Calculated properties

| formula | space group | method | compression modulus [GPa] |
|---|---|---|---|
| BaNbP₂O₈ | C2/m | hybrid DFT (HSE06) | 66 |
| CrCo₅Al₆ | Cmmm | DFT (r2SCAN) | 160 |
| FeAl2B2 | P4/mbm | DFT (r2SCAN) | 196 |
| Na3Ca3InP4 | P63mc | DFT (r2SCAN) | 41 |